Simulation summary

BaAg2SiTe2Se2 [C2] | r²SCAN + spin-orbit coupling (remark: The undoped crystal's own electrons and holes change the coefficient by 10 μV/K or more up to 10¹⁸ per cm³ at 600 K and up to 10¹⁹ at 900 K, and the second set's often at heavier doping and lower temperature too. Those values hang on the gap, and on giving electrons and holes the same relaxation time. r2SCAN usually makes a gap too narrow. HSE06 gives these bands a gap of 0.93 eV) | Seebeck coeff. (intrinsic, 3rd most conductive direction, 300 K) 131 μV/K | Seebeck coeff. (intrinsic, 3rd most conductive direction, 600 K) 80 μV/K | Seebeck coeff. (intrinsic, 3rd most conductive direction, 900 K) 67 μV/K
SiH2F2 [C2/c] | evGW0@r²SCAN | calculated direct gap Eg,dir 11.29 eV
LaPt2ZnGa2 [P-3m1] | DFT-r2SCAN | density of electronic states at εF 0.50 per eV per atom
Cs2MnI4 [P21/m] | r²SCAN+U+rVV10 | b-axis electron effective mass 10 m0 | electron effective mass me* along the a direction 11 m0
AgCu2PO4 [P4/nmm] | r²SCAN+rVV10 | net magnetic moment μ 0.0 Bohr magnetons per atom
NiBF6 [P-1] | r²SCAN+U | volume per atom 11 Å3/atom
a-(Al2O3)0.439(SiO2)0.446(SrO)0.115 | DFT-r2SCAN (remark: a learned potential made the glass) | ΔEf -3.080 eV atom⁻¹
hexagonal CdSe (10-10) grown on rhombohedral MoS2 (0001) | r²SCAN+rVV10 | work of separation per unit area 0.26 J m-2 | shortest film–substrate distance 3.34 Å | interface dipole barrier 0.06 eV
Sc9HfZr2 [P4/mmm] | DFT-r2SCAN | incompressibility 62 GPa
K2AgSbS4 [Pnn2], native sulfur interstitial (S_{i}), at the chemical potential limit most favorable to the defect | r²SCAN+rVV10 with HSE06 band edges (remark: further charges may be stable) | formation energy ΔEf with the Fermi level at the center of the bandgap 0.99 eV
CuS2O7 [P-1] | r²SCAN+U | number of electrons in occupied 3d states per Cu atom 9.1 | normalized first moment of the occupied Cu 3d projected density of states about the VBM -2.95 eV | number of electrons in occupied 3p states per S atom 1.3 | normalized first moment of the occupied S 3p projected density of states about the VBM -6.46 eV | number of electrons in occupied 2p states per O atom 4.9 | normalized first moment of the occupied O 2p projected density of states about the VBM -3.09 eV
Pd5Pt3As2Te14 [P-3m1] | DFT-r2SCAN | volume per atom 25 Å3/atom
K3AmF8 [I4/mmm] | DFT-r2SCAN (remark: has imaginary modes) | frequency of the most unstable phonon mode -89 1/cm | highest phonon frequency ω_max 490 1/cm
CrRh2Ni9 [P4/mmm] | DFT-HSE06 | N(E) within ~0.4 eV of EF 0.378 states/eV per atom | spin polarization around the Fermi energy -31.84 % | maximum spin magnetic moment on a single atom 3.022 μB
lithium antimony hexafluoride [R-3] | DFT-r2SCAN | highest phonon frequency ω_max 700 1/cm | ωLO,max at Γ 700 1/cm | arithmetic mean of the phonon frequencies 314 1/cm | TD derived from the average phonon frequency 602 K | largest gap in the phonon spectrum 156 1/cm | vibrational energy at 0 K 58.3 meV/atom
La5Ge3S [P63/mcm] | DFT-r2SCAN | density of electronic states at εF 0.52 per eV per atom